{"formula": "LaO9PbSi3Tl", "sg": "P-1", "xc": "r²SCAN", "density [g/cm³]": 5.72, "energy above competing phases [meV/atom]": 10, "cohesive energy [eV/atom]": 5.98}
{"formula": "titanium vanadium palladium silicide (TiVPd2Si4)", "sg": "P4/mmm", "xc": "GGA-PBEsol", "density [g/cm³]": 6.545, "mean distance to the nearest neighbour [Å]": 2.577, "lattice constant a [Å]": 4.082, "lattice constant c [Å]": 6.457, "mean distance from the Pd site to its 12 nearest neighbours [Å]": 2.697}
{"formula": "holmium magnesium sulfide (HoMg2S3)", "sg": "P-3m1", "xc": "r2SCAN+rVV10", "density [g/cm³]": 4.64, "energy above competing phases [meV/atom]": 72, "states at Fermi level [per eV per atom]": 0.19}
{"formula": "ScTaMn4", "sg": "R3m", "xc": "r²SCAN", "density [g/cm³]": 8.30}
{"formula": "Fe-Co-Ni compound FeCo3Ni2", "sg": "P-62m", "xc": "r²SCAN", "density [g/cm³]": 9.00, "energy above competing phases [meV/atom]": 77, "cohesive energy [eV/atom]": 4.68, "states at Fermi level [per eV per atom]": 0.79}
{"formula": "calcium tin oxide (Ca2SnO4)", "sg": "Pbam", "xc": "r²SCAN", "density [g/cm³]": 4.79, "energy above competing phases [meV/atom]": -26, "cohesive energy [eV/atom]": 5.42}
{"formula": "GeSiTi", "sg": "Cmcm", "xc": "r²SCAN", "density [g/cm³]": 5.40, "energy above competing phases [meV/atom]": 57, "states at Fermi level [per eV per atom]": 0.23}
{"formula": "melt-quenched amorphous hafnium aluminum silicon oxide (Hf0.87Al0.08Si0.05O1.96)", "xc": "r2SCAN+rVV10", "remark": "a learned potential made the glass", "density [g/cm³]": 8.765, "Young's modulus [GPa]": 152.701, "mean coordination of the cations": 6.179, "mean bond length [Å]": 2.075, "formation energy [eV/atom]": -3.650}
{"formula": "ClCu6ErO8", "sg": "Fm-3m", "xc": "r2SCAN+U", "density [g/cm³]": 6.12, "energy above competing phases [meV/atom]": -23, "states at Fermi level [per eV per atom]": 0.20}
{"formula": "As2CdSi20", "sg": "P-3m1", "xc": "r²SCAN", "density [g/cm³]": 2.78, "energy above competing phases [meV/atom]": 52, "cohesive energy [eV/atom]": 4.34}
{"formula": "silver aluminum fluoride (Ag2AlF5)", "sg": "Cmcm", "xc": "r²SCAN", "remark": "elastically unstable", "density [g/cm³]": 4.92}
{"formula": "Mn-Co-Al compound MnCo10Al9", "sg": "I4/m", "xc": "r²SCAN", "density [g/cm³]": 6.46, "energy above competing phases [meV/atom]": 12, "cohesive energy [eV/atom]": 4.63, "states at Fermi level [per eV per atom]": 0.29}